Simulation summary

r²SCAN predicts that Na$_{2}$AgTlF$_{6}$ (space group R3, no. 146) ((11-20) plane strained biaxially by -1%) has an energy relative to the unstrained cell of 0.705 meV/atom and a mean in-plane stress, positive in tension of -0.496 GPa. PET-MAD-S 1.6 (machine-learned potential) predicts that AgAlS$_{2}$ (space group P3m1, no. 156) ((0001) plane strained biaxially by +3%) has an energy relative to the unstrained cell of 14.92 meV/atom and a mean in-plane stress, positive in tension of 4.162 GPa. SOGGA predicts that stannite Cu$_{2}$ZnGeTe$_{4}$ (applied [001]–[100] shear of +2.25%) has an energy relative to the unstrained cell of 1.442 meV/atom and a shear stress of 0.765 GPa. PET-OMat-S (machine-learned potential) gives beta-BaZrF$_{6}$ ((001) in-plane biaxial strain of +3%, no out-of-plane cell relaxation) an energy relative to the unstrained cell of 13.64 meV/atom and a mean in-plane stress, positive in tension of 4.322 GPa. PET-OMAD-S+D3(BJ) (machine-learned potential) gives ordered KFeAl$_{0.5}$Ga$_{0.5}$H$_{6}$ (space group C2, no. 5) ((001) plane strained biaxially by +1.5%) an energy relative to the unstrained cell of 0.803 meV/atom and a mean in-plane stress, positive in tension of 0.825 GPa. r²SCAN gives BaAgAuF6 (space group C2) (+4.5% shear strain between [001] and [010]) an energy relative to the unstrained cell of 0.132 meV/atom and a shear stress of 0.060 GPa. EAM (force field) gives NiPtCu$_{8}$ (space group P4/m, no. 83) ((001) plane strained biaxially by -0.8%) an energy relative to the unstrained cell of 0.729 meV/atom and a mean in-plane stress, positive in tension of -1.282 GPa. PET-MAD-S 1.6 (machine-learned potential) predicts that Rb$_{2}$CaCl$_{2}$I$_{2}$ (space group I4/mmm, no. 139) ((001) plane strained biaxially by +2%) has an energy relative to the unstrained cell of 4.348 meV/atom and a mean in-plane stress, positive in tension of 0.859 GPa. r²SCAN predicts that WRuCu (space group I4mm, no. 107) ((110) in-plane biaxial strain of +2%, no out-of-plane cell relaxation) (remark: doubtful) has an energy relative to the unstrained cell of 19.79 meV/atom. HSE gives TiPt$_{6}$Pd (space group P4/mmm, no. 123) ((001) plane strained biaxially by -2%) (remark: doubtful) an energy relative to the unstrained cell of 11.53 meV/atom. r²SCAN predicts that hexagonal SrNiO$_{3}$ (under uniaxial strain of -3% in the [1-100] direction) has an energy relative to the unstrained cell of 5.972 meV/atom and a uniaxial stress, positive in tension of -5.459 GPa. HSE03 predicts that Ca3AlO (space group Pm-3m) (+1% uniaxial strain along [110]) (remark: doubtful: the k-mesh, or the interpolation on it, may be too coarse) has an energy relative to the unstrained cell of 0.757 meV/atom and a uniaxial stress, positive in tension of 1.036 GPa. SevenNet-0 (machine-learned potential) predicts that Ti$_{3}$Al (space group P6$_{3}$/mmc, no. 194) (applied [1-100]–[0001] shear of +3.6%) has an energy relative to the unstrained cell of 1.453 meV/atom and a shear stress of 0.756 GPa. r²SCAN predicts that ScGaAlN$_{3}$ (space group I4mm, no. 107) (under uniaxial strain of +1.6% in the [001] direction) has an energy relative to the unstrained cell of 1.983 meV/atom and a uniaxial stress, positive in tension of 4.040 GPa. rVV10 predicts that C$_{14}$H$_{14}$N$_{4}$O$_{4}$ (space group P-1, no. 2) ((001) plane strained biaxially by +1.5%) has an energy relative to the unstrained cell of 0.168 meV/atom and a mean in-plane stress, positive in tension of 0.223 GPa. r2SCAN+D3(BJ) gives Zn6Te5S (space group Cm) (+2% biaxial strain in the (001) plane) an energy relative to the unstrained cell of 6.769 meV/atom and a mean in-plane stress, positive in tension of 1.961 GPa. SevenNet-0 (machine-learned potential) gives ordered Mg$_{0.2}$Cd$_{0.8}$O (space group I4/m, no. 87) ((100) plane strained biaxially by -1%) an energy relative to the unstrained cell of 1.403 meV/atom and a mean in-plane stress, positive in tension of -1.759 GPa. GGA-PBEsol predicts that ordered Ge$_{0.5}$Si$_{0.5}$O$_{2}$ (space group Cmmm, no. 65) ((010) plane strained biaxially by +0.8%) has an energy relative to the unstrained cell of 2.534 meV/atom and a mean in-plane stress, positive in tension of 5.942 GPa. WC predicts that delafossite CuInO$_{2}$ (applied [0001]–[1-100] shear of +3.6%) has an energy relative to the unstrained cell of 0.760 meV/atom and a shear stress of 0.475 GPa. r2SCAN+D3(BJ) gives SrCdAsI (space group R-3m, no. 166) ((0001) in-plane biaxial strain of +2%, no out-of-plane cell relaxation) an energy relative to the unstrained cell of 6.216 meV/atom and a mean in-plane stress, positive in tension of 1.465 GPa. B1WC gives TaP (space group I4$_{1}$md, no. 109) (under uniaxial strain of -2.4% in the [110] direction, other dimensions fixed) an energy relative to the unstrained cell of 15.90 meV/atom and a uniaxial stress, positive in tension of -13.69 GPa. optB86b-vdW predicts that BSi$_{2}$As (space group I-42d, no. 122) ((001) plane strained biaxially by +1.5%) has an energy relative to the unstrained cell of 4.723 meV/atom and a mean in-plane stress, positive in tension of 3.027 GPa. OFR2 predicts that ThTeF2 (space group Pmmn) (-0.8% uniaxial strain along [001]) has an energy relative to the unstrained cell of 0.346 meV/atom and a uniaxial stress, positive in tension of -0.635 GPa. PET-MAD-S 1.6 (machine-learned potential) gives Sr4AuZn3 (space group Pmm2) (-3% biaxial strain in the (001) plane, other dimensions held) an energy relative to the unstrained cell of 11.91 meV/atom and a mean in-plane stress, positive in tension of -2.213 GPa.